{"compound": "K₂NaTlF₆", "space_group": "Fm3̄m, No. 225", "method": "HSE06", "calculated band gap Eg [eV]": 5.7}
{"compound": "LaBO3", "space_group": "R3m", "method": "HSE06", "calculated band gap Eg [eV]": 5.7}
{"compound": "gallium phosphide", "experimental value": "band gap = 2.25 eV (p-type)", "method": "HSE03", "calculated band gap Eg [eV]": 2.1}
{"compound": "Ca3Sb2", "space_group": "P-3m1", "method": "HSE06@PBE", "calculated band gap Eg [eV]": 1.1}